crystal; symmetry; theory; magnetic moment [Bohr magnetons per atom]
ScAlGe; Cmcm; DFT-PBEsol; 0.0
K2HBr5; Fmmm; r2SCAN+rVV10; 0.0
triclinic Bi3Na7O10; P-1; r2SCAN+D3; 0.0
GaAlSb2Se6; Pmn21; r2SCAN+D3; 0.0
monoclinic Li2Na4O12W3; C2/c; DFT-r2SCAN; 0.0
tetragonal Br2Cl4Rb2Se; I4/mmm; r2SCAN+rVV10; 0.0
tetragonal BeCo2Si; P4/mmm; DFT-r2SCAN; 0.0
tetragonal Cd3GeO5; P4/nmm; r2SCAN+rVV10; 0.0